Simulation summary

r²SCAN run on Pd4AuAl (Cmmm) finished: mean imaginary part of the interband dielectric function from 800 to 2500 nm = 37
PET-OMat-S (machine-learned potential) run on Ti2MoSi2 (P4/mbm) finished: incompressibility = 172 GPa
r²SCAN+rVV10 run on Tl2ScInBr6 (R-3) finished: mean Tl Bader volume = 35.0 Å³, mean Sc Bader volume = 10.3 Å³, mean In Bader volume = 30.7 Å³, mean Br Bader volume = 37.5 Å³
r²SCAN run on WRu6Al5 (Cmmm), (010) facet, top layer Ru2Al2, then WRu2Al finished: E_surf = 2.42 J/m²
r²SCAN+rVV10 run on P-4m2 AlInAs2(100) [zincblende (110)] on I-42d ZnSnP2(110) finished: ideal work of adhesion = 1.89 J/m², d_min across the interface = 2.35 angstrom, interfacial dipole shift = -0.06 eV
r²SCAN+rVV10 with HSE06 band edges run on SrThBr6 (Pmma), Tm_Th center, Δμ at the growth limit of lowest defect ΔH_f (remark: further charges may be stable) finished: formation energy in the 0 charge state with the Fermi level at the valence band maximum = 1.68 eV, formation energy in the -1 charge state with the Fermi level at the valence band maximum = 2.65 eV
r²SCAN run on LiAgGa2Te4 (I-42m) finished: lowest optical-branch frequency at the BZ center (negative for an imaginary mode) = 43.22 1/cm
r²SCAN+rVV10 shifted to the HSE06 gap run on C10H8Br2CdN2 (C2/c) finished: long-wavelength refractive index = 1.88, high-frequency relative permittivity = 3.52, n at 589 nm = 1.94, static electronic birefringence = 0.395, Δn(589 nm) = 0.466, Abbe number = 17
HSE run on GaN (gallium mononitride), (Al_Ga–Vac_N) defect complex finished: spin magnetic moment in the +3 charge state = 0 μ_B, spin magnetic moment in the +1 charge state = 0 μ_B, spin magnetic moment in the 0 charge state = 1 μ_B
r²SCAN run on Na3Mg2SbO6 (C2/m) finished: incompressibility = 107 GPa
HSE run on Mg2Zn3S5 (Imm2) finished: lattice constant a = 3.894 angstrom, unit-cell edge length b = 19.55 angstrom, unit cell dimension c = 5.511 angstrom, calculated density = 3.206 g/cc, mean nearest-neighbour (NN) spacing = 2.367 angstrom
r²SCAN+rVV10 shifted to the HSE06 gap run on CH3CoNa3O7P2 (P21/m) finished: direct optical absorption onset E_onset at 1 μm⁻¹ = 4.84 eV, computed E_onset − E_g = 0.14 eV, direct optical absorption onset E_onset at 10 μm⁻¹ = 5.38 eV, absorption coefficient at 589 nm from direct transitions = 0.00 per μm, η_max of an ideal 0.5 μm thick solar cell (direct transitions only) = 0.0 %
r²SCAN run on YScTi2Ge2 (P4mm) finished: electric field gradient (EFG) V_zz at yttrium nuclei = -3.89 ×10²¹ V/m², Y quadrupolar asymmetry parameter η_Q = 0.00, electric field gradient (EFG) V_zz at scandium nuclei = -1.49 ×10²¹ V/m², Sc quadrupolar asymmetry parameter η_Q = 0.00, Sc NQCC (absolute value) = 7.95 MHz, max. NQR freq. (Sc) = 1.70 MHz
r²SCAN run on ZrGeTe (P4/nmm) finished: centroid of the occupied Te 5s PDOS (E_F = 0) = -11.47 eV, number of electrons in occupied 5p states per Te atom = 4.4, centroid of the occupied Te 5p PDOS (E_F = 0) = -3.05 eV
r²SCAN run on HfSn2Se6 (C2/m) (remark: doubtful: it includes the strain energy of another functional's geometry) finished: ΔH_f = -0.77 eV per atom
r²SCAN run on K2B2S7 (C2/c) finished: ∂E_g/∂p = 28.1 meV/GPa, computed band gap volume deformation potential = -0.50 eV, computed dE_g^dir/d ln V = -0.49 eV, bulk modulus (K) = 17.7 GPa